When As1 Cd1 Cs1 in P4/nmm is calculated with r2SCAN+rVV10, the energy above hull is 0.0 meV/atom, the cohesive energy is 2.29 eV/atom and the density is 5.75 g/cm³. We ran DFT-r2SCAN on Nb2 O6 Sn1 in R3m (remark: without LO-TO splitting) and found that its highest zone-center phonon is 935 cm-1. We ran DFT-r2SCAN on Ca3 Ge4 Pd4 in Immm and found that its shear modulus is 43 GPa and its Young's modulus is 113 GPa. When Mn5 Nb2 Ti3 in Cm is calculated with DFT-r2SCAN, the density is 6.72 g/cm³, the cohesive energy is 4.38 eV/atom and the states at Fermi level is 0.78 per eV per atom. When Ga1 In3 O8 Zn2 in R-3m is calculated with PET-OMAD-S (machine-learned potential), the volume is 12.1 Å³/atom. We ran rev-vdW-DF2 on Ga4 S3 Se1 in Cm and found that its formation energy is -0.69 eV/atom. We ran DFT-r2SCAN on Cu2 Ge1 Pb1 S4 in I-42m and found that its field gradient Vzz (Ge) is -1.29 ×10²¹ V/m², its field gradient's asymmetry (Ge) is 0.00, its quadrupole coupling size (Ge) is 6.10 MHz, its highest NQR line (Ge) is 1.02 MHz, its field gradient Vzz (S) is 11.7 ×10²¹ V/m² and its field gradient's asymmetry (S) is 0.37. When La1 Nb1 O6 Ti1 in Pna21 is calculated with DFT-r2SCAN, the density is 5.50 g/cm³.